Within a hydrogen-like model (on r2SCAN's band mass), interstitial Na in Zn3BeO4 [I-42m] (remark: a hydrogen-like estimate) is found to have a defect's donor level, below the conduction-band bottom of 0.05 eV and a defect's deepest level, from the nearer band edge of 0.05 eV.
Within a hydrogen-like model (on r2SCAN's band mass), La substituting for Ru (La$_\text{Ru}$) in Ru$_{2}$S$_{3}$Se [P2$_{1}$] (remark: a hydrogen-like estimate) is found to have a defect's donor level, below the conduction-band bottom of 0.01 eV.
A H interstitial defect (H$_\text{i}$) in BeCuInMgTe$_{4}$ [I-4] was studied in r2SCAN+rVV10, against HSE06's band edges, where its defect's donor level, below the conduction-band bottom equals 1.18 eV, its defect's acceptor level, above the valence-band top equals 0.72 eV, its defect's deepest level, from the nearer band edge equals 0.72 eV and its formation energy of interstitial H⁺ at the valence-band top equals 1.16 eV.
Sn substituting for As (Sn$_\text{As}$) in As$_{2}$SeTe$_{2}$ [R-3m] was studied in r2SCAN+rVV10, against HSE06's band edges (remark: relaxed again to a volume 8% larger than its try's), where its defect's donor level, below the conduction-band bottom equals 0.39 eV, its defect's acceptor level, above the valence-band top equals 0.43 eV and its defect's deepest level, from the nearer band edge equals 0.39 eV.